Simulation summary

- BaC (space group C2/m, No. 12): r2SCAN conventional cell volume 277.6 Å³, number of formula units Z 4
- InMoN2 (space group R-3m, No. 166): PBEsol conventional cell volume (hexagonal axes) 152.4 Å³, number of formula units Z 3
- Ta3AlC2 MAX phase: r2SCAN conventional cell volume (12 atoms) 158.4 Å³
- In2GaN3 (space group I-4m2, No. 119): PET-OMat-S+D3(BJ) (machine-learned potential) conventional cell volume (12 atoms) 170.9 Å³
- CsPd3Bi2 (space group P6/mmm): r2SCAN+rVV10 conventional cell volume (Z = 1) 155.8 Å³
- BiScO3 (space group R-3, No. 148): rVV10 conventional cell volume (hexagonal axes, Z = 6) 430.3 Å³
- CsScS2 (space group P6_3/mmc, No. 194): r2SCAN conventional cell volume (Z = 2) 207.8 Å³, volume per atom 25.98 Å³
- CaPd (space group Cmcm, No. 63): PBEsol conventional cell volume 180.2 Å³, number of formula units Z 4
- kesterite AgCuZnSnSe4: r2SCAN+rVV10 conventional cell volume (16 atoms) 388.5 Å³
- CuPt-ordered Ga2PAs (space group R3m): LDA conventional cell volume (hexagonal axes) 251.2 Å³, number of formula units Z 3, volume per atom 20.93 Å³
- Ga3PSb2 (space group I4/mmm, No. 139): PET-OMAD-S (machine-learned potential) (remark: doubtful: it relaxed to a cell whose proportions differ from the given one's by over 8%) conventional cell volume (Z = 2) 252.5 Å³
- Ba2PI (space group R-3m): r2SCAN+rVV10 conventional cell volume (hexagonal axes) 478.8 Å³, number of atoms in the cell 12
- AgMnCl3 (space group R32, No. 155): r2SCAN+rVV10 conventional cell volume (hexagonal axes) 664.8 Å³, number of atoms in the cell 30
- Ba2SnTiO6 (space group P4mm, No. 99): PBE conventional cell volume (Z = 1) 139.1 Å³, volume per atom 13.91 Å³
- RuCo4Ni3 (space group Pmmm, No. 47): PBEsol conventional cell volume 85.88 Å³, number of formula units Z 1, volume per atom 10.74 Å³
- ZrZn2Sb (space group I-4m2, No. 119): r2SCAN conventional cell volume (Z = 2) 148.6 Å³
- NbS2 (space group R-3m, No. 166): r2SCAN+D3(BJ) conventional cell volume (hexagonal axes, 9 atoms) 178.3 Å³
- Cu2MnSnSSe3 (space group Cm, No. 8): r2SCAN+rVV10 conventional cell volume (16 atoms) 359.4 Å³, volume per atom 22.46 Å³
- MgZn4CdO6 (space group C2, No. 5): MACE-MPA-0 (machine-learned potential) conventional cell volume 312.7 Å³, number of formula units Z 2, volume per atom 13.03 Å³
- Ag5In3 (space group P-3m1, No. 164): PET-OMat-S (machine-learned potential) conventional cell volume 169.5 Å³, number of atoms in the cell 8
- Ca4Hf3SnO12 (space group P-1, No. 2): SevenNet-l3i5+D3(BJ) (machine-learned potential) conventional cell volume (20 atoms) 253.2 Å³
- Li2Zn2AsP (space group P-4m2, No. 115): PET-OMAD-S (machine-learned potential) conventional cell volume 96.29 Å³, number of formula units Z 1
- MgCd3S4 (space group C2/m, No. 12): LDA conventional cell volume 304.2 Å³, number of formula units Z 2
- In5PAs2Sb2 (space group R3m): PBE conventional cell volume (hexagonal axes) 958.5 Å³, number of atoms in the cell 30, volume per atom 31.95 Å³